First-principles data

Bi2Li3PmS6 [C2/m] was studied in r²SCAN, where its E(VB) − E(VB−1) equals 0.70 eV.
Cu2GeTe4Zn [I-4] was studied in r2SCAN+rVV10, where its relative change in cell parameter a (%) for a relative volume change of 1% equals 0.34 and its percent change in lattice parameter c per 1% change in volume equals 0.33.
The (11-20) surface of Sc2ZrN2 [R-3m] (8.0 Å film) was studied in r2SCAN+SOC, where its computed band-gap energy equals 0.00 eV.
Within r2SCAN+U, Mo4O11Sm4 [Pbam] (remark: 4f levels left out) is found to have a computed band-gap energy of 0.84 eV.
MgNiSr [Immm] was studied in r²SCAN, where its ρλ figure of merit along the worst transport axis equals 30.3 ×10⁻¹⁶ Ω m².
Within r2SCAN+rVV10, SSb2Se2 [R3m] is found to have a hole eff. mass (directional harmonic avg.) of 0.678 m_0, a G_VRH of 22.21 GPa, a modulus of elasticity (Hill average) of 55.52 GPa, a C11 of 93.41 GPa and a C12 of 30.17 GPa.
Within r2SCAN+rVV10, carbon substituting for nitrogen (C_N) (site 3 of 4) in InN4Sc3 [Cmmm] (1/16 substitution) (remark: doubtful: the moment doesn't fit the electron count, so bands are partly filled on this k-mesh) is found to have a total magnetization of the cell of 0.630 μ_B and a largest local spin magnetic moment μ_spin of 0.273 μ_B.
CdMg6W3Zn2 [Fmmm] was studied in GGA-PBEsol, where its electronic DOS in a window of about ±0.4 eV centered on the Fermi energy equals 0.816 states/eV per atom.